{"formula": "ScRh2Si", "sg": "#139", "xc": "PET-OMAD-S (machine-learned potential)", "second-order elastic constant C44 [GPa]": 81.24, "Poisson's ratio (Voigt–Reuss–Hill average)": 0.338, "polycrystalline P-wave velocity [km s⁻¹]": 5.902, "aggregate shear-wave velocity VS [km s⁻¹]": 2.921, "Debye temperature from elastic wave velocities [K]": 404.4}
{"formula": "Ca2Al2S5", "sg": "#164", "case": "keeping the Ca2Al2Se5 lattice", "xc": "PET-MAD-S 1.6+D3(BJ) (machine-learned potential)", "second-order elastic constant C44 [GPa]": 5.33, "Poisson's ratio (Voigt–Reuss–Hill average)": 0.218}
{"formula": "CdIn4P4Se", "sg": "R3m", "xc": "MACE-MPA-0 (machine-learned potential)", "second-order elastic constant C44 [GPa]": 19.15, "Poisson's ratio (Voigt–Reuss–Hill average)": 0.329, "polycrystalline P-wave velocity [km s⁻¹]": 4.431, "aggregate shear-wave velocity VS [km s⁻¹]": 2.238, "Debye temperature from elastic wave velocities [K]": 248.4}
{"formula": "Sc5Ag4In", "sg": "#123", "xc": "SevenNet-l3i5 (machine-learned potential)", "second-order elastic constant C44 [GPa]": 29.13, "Poisson's ratio (Voigt–Reuss–Hill average)": 0.374, "polycrystalline P-wave velocity [km s⁻¹]": 3.908, "aggregate shear-wave velocity VS [km s⁻¹]": 1.755, "Debye temperature from elastic wave velocities [K]": 213.8}
{"formula": "NbNiSn", "sg": "F-43m", "xc": "HSE12s", "second-order elastic constant C44 [GPa]": 73.25, "Poisson's ratio (Voigt–Reuss–Hill average)": 0.302, "polycrystalline P-wave velocity [km s⁻¹]": 5.520, "aggregate shear-wave velocity VS [km s⁻¹]": 2.941, "Debye temperature from elastic wave velocities [K]": 377.2}
{"formula": "AgCu4S4", "sg": "P-3m1", "xc": "PET-OMat-S (machine-learned potential)", "second-order elastic constant C44 [GPa]": 9.27, "Poisson's ratio (Voigt–Reuss–Hill average)": 0.417, "polycrystalline P-wave velocity [km s⁻¹]": 4.325, "aggregate shear-wave velocity VS [km s⁻¹]": 1.635, "Debye temperature from elastic wave velocities [K]": 214.0}